At the r2SCAN+SOC level, tetragonal LaAg5F8 (space group I-4m2, no. 119) (remark: The undoped crystal's own electrons and holes change the coefficient by 10 μV/K or more up to 10¹⁹ per cm³ at 900 K, and the second set's often at heavier doping and lower temperature too. Those values hang on the gap, and on giving electrons and holes the same relaxation time. r2SCAN usually makes a gap too narrow. HSE06 gives these bands a gap of 2.62 eV; The holes are so heavy that they may hop rather than move in bands, which the calculation assumes) shows a undoped conductivity over relaxation time (900 K) of 0.0082 ×10¹⁸ per Ω m s.
According to DFT-r2SCAN, orthorhombic Sr3VSb3 (space group Cmme, no. 67) has a density of 4.60 g/cm³, an energy above competing phases of 98 meV/atom, a cohesive energy of 3.46 eV/atom and a states at Fermi level of 0.41 per eV per atom.
At the r2SCAN+rVV10 level, triclinic C15H10Cl2N2O2 (space group P-1, no. 2) shows an electrons per atom (filled shells, N 2p) of 3.2, a band centre from the valence band top (filled shells, N 2p) of -5.69 eV, an electrons per atom (filled shells, Cl 3p) of 5.0 and a band centre from the valence band top (filled shells, Cl 3p) of -3.35 eV.
According to r2SCAN shifted to the HSE06 gap, Rb3PuF7 (space group Cm) has an onset of direct absorption at 1 per μm of 4.19 eV, a theoretical onset above band gap of 0.02 eV, an onset of direct absorption at 10 per μm of 6.39 eV, a direct absorption at 589 nm of 0.00 per μm and an efficiency of an ideal solar cell 0.5 μm thick by direct absorption of 0.0 %.